DFT results

PBEsol gives iron nickel silicide (Fe₃NiSi₄) (space group R3) (P = 2.5 GPa) a lattice constant a of 6.206 Å, a lattice constant c of 7.686 Å, a density of 6.579 g/cm³, a mean distance to the nearest neighbour of 2.273 Å, a shortest distance from Fe to its first shell of neighbours of 2.260 Å and a longest distance from Fe to its first shell of neighbours of 2.729 Å.